Simulation summary

With DFT (r2SCAN), we obtain for intermetallic MgPd₃ (Imm2) a cell volume V (Z = 2) of 121.9 Å³.

Calculations on the strontium carbide SrC₆ (R3̄m) with hybrid DFT (HSE06) yield a cell volume (hexagonal axes, Z = 3) of 237.0 Å³.

With HSEsol, we obtain for Ag3Cu2 (Fmmm) a volume of the conventional unit cell (Z = 4) of 295.1 Å³ and a volume per atom of 14.75 Å³.

With DFT (r2SCAN), we obtain for intermetallic Fe₄Ga (I4/m) a unit cell volume of 121.9 Å³ and a number of atoms in the cell of 10.

With DFT (PBEsol), we obtain for Ga₅As₂Sb₃ (R3m) a volume of the unit cell (hexagonal axes) of 785.6 Å³ and a number of formula units Z of 3.

With DFT (r2SCAN), we obtain for C36 HfFe2 (P63/mmc) a volume of the conventional unit cell (Z = 8) of 348.5 Å³.

Calculations on Ti₂Si₂MoC₅ (P3m1) with PET-OMat-S (machine-learned potential) yield a cell volume of 121.0 Å³ and a number of atoms in the cell of 10.

Calculations on Ho3Co2Ge3 (Cmcm) with DFT (r2SCAN) yield a unit cell volume of 597.1 Å³ and a number of atoms in the cell of 32.